DFT results

DFT-HSE06 gives orthorhombic RuCo₂GeSi₂ (Amm2) a magnetic moment of 0.32 μB per atom.

DFT-r2SCAN predicts that orthorhombic YbMn₂AsN (Cmcm) has a magnetic moment of 0.00 μB per atom.

DFT-r2SCAN predicts that NaCl-type gallium telluride has a magnetic moment of 0.00 μB per atom.

DFT-PBEsol predicts that tetragonal Ta₁₃W₆Pb (I4/mmm) has a magnetic moment of 0.00 μB per atom.

DFT-r2SCAN predicts that Ba2RuAlO6 (Fm-3m) (+1.5% shear strain between [110] and [001]) (remark: not the ground state) has a magnetic moment of 0.30 μB per atom.

r2SCAN+rVV10 predicts that monoclinic NbSiO₄ (C2) has a magnetic moment of 0.00 μB per atom.

r2SCAN+rVV10 predicts that orthorhombic In₃SnI₅ (P2₁2₁2₁) has a magnetic moment of 0.00 μB per atom.

DFT-r2SCAN predicts that triclinic AlRhZrO₅ (P1̄) has a magnetic moment of 0.00 μB per atom.